Calculated properties

[LAK] KAg₃Se₂ in C2/m: cell volume V = 621.7 Å³, number of formula units Z = 4, volume per atom = 25.91 Å³
[rVV10] C4H9Cl2F3O3PTeSb in P21/c: cell volume V = 1262 Å³, number of atoms in the cell = 96
[Stillinger-Weber (force field)] CdZnSeS in P3m1: cell volume (4 atoms) = 94.39 Å³
[r²SCAN] Cu₂IrAl₃ in P4/mmm: conventional cell volume (Z = 1) = 78.55 Å³, volume per atom = 13.09 Å³
[HSE] BaAlSnH in P3m1: unit cell volume (Z = 1) = 97.40 Å³, volume per atom = 24.35 Å³
[HSE12s] WTa₂Mo₃ in Cmm2: unit cell volume (12 atoms) = 194.7 Å³, volume per atom = 16.22 Å³
[r²SCAN] MgZnTi₂O₆ in R3: volume of the unit cell (hexagonal axes) = 308.1 Å³, number of formula units Z = 3
[r²SCAN] BaPd₂Zn₂ in Fmmm: unit-cell volume (20 atoms) = 423.2 Å³
[r²SCAN] KBe₄As₂P in C2/m: unit cell volume (16 atoms) = 267.5 Å³
[r²SCAN] LuAlB2O6 in R-3: unit cell volume (hexagonal axes) = 285.1 Å³, number of formula units Z = 3, volume per atom = 9.504 Å³
[r2SCAN+U+rVV10] BiMnF₆ in P1̄: unit cell volume = 412.5 Å³, number of formula units Z = 4, volume per atom = 12.89 Å³
[r2SCAN+rVV10] CsNaNpTe3 in P21/m: cell volume (Z = 2) = 471.7 Å³
[rev-vdW-DF2] Hf3Ni in P4/mmm: unit cell volume (4 atoms) = 74.15 Å³, volume per atom = 18.54 Å³
[HSE] SrZrO₃ in P6₃/mmc: unit cell volume = 442.0 Å³, number of atoms in the cell = 30
[EAM (force field)] Fe₅Ni₃ in C222 (remark: doubtful: it relaxed to a cell whose proportions differ from the given one's by over 8%): conventional cell volume (Z = 2) = 175.1 Å³
[r²SCAN] Mg₃ZnTe₄ in P4̄3m: cell volume = 259.2 Å³, number of atoms in the cell = 8